Calculated properties

Crystal; Space group; Method; Result
Ag₄SnSb; No. 123; rev-vdW-DF2; unit-cell volume (6 atoms) 121.2 Å³
Cu3VSe3S; R3m; PET-OMat-S (machine-learned potential); unit-cell volume (hexagonal axes, Z = 3) 517.6 Å³
TlI; Cmcm; rev-vdW-DF2; unit-cell volume (Z = 4) 312.4 Å³
CdSiN₂; No. 33; r2SCAN+D4; unit-cell volume (Z = 4) 187.8 Å³
Pu₄Cl₅F₄; No. 87; r2SCAN; "unit-cell volume 511.2 Å³; number of formula units Z 2; volume per atom 19.66 Å³"
wurtzite AlN; P63mc; r2SCAN; unit-cell volume (Z = 2) 41.61 Å³
Ti₃VC₂Sn₂; No. 156; r2SCAN+D3(BJ)+SOC; unit-cell volume (Z = 1) 114.1 Å³
ordered SnPtS₁.₅Se₂.₅; No. 6; r2SCAN+rVV10; "unit-cell volume 273.1 Å³; number of atoms in the cell 12"
InGaSe2; P4/mmm; PBEsol; "unit-cell volume 89.87 Å³; number of formula units Z 1"
potassium yttrium tetrafluoride; No. 141; PBE; unit-cell volume (Z = 4) 372.5 Å³
ScRhTe; F-43m; r2SCAN+rVV10; unit-cell volume (12 atoms) 244.7 Å³
Cu₃MnRhO₅; No. 10; PBE+U; "unit-cell volume 235.0 Å³; number of atoms in the cell 20"
Mn₂TcO₆; No. 162; r2SCANh; "unit-cell volume 85.95 Å³; number of atoms in the cell 9"
CaAl2ZrO6; R32; PBE; unit-cell volume (hexagonal axes, Z = 3) 304.4 Å³
PbSrSn₂O₆; No. 225; MACE-MPA-0 (machine-learned potential); unit-cell volume (40 atoms) 556.2 Å³
La₄BiSe₃; No. 221; r2SCAN+rVV10; "unit-cell volume 243.0 Å³; number of atoms in the cell 8"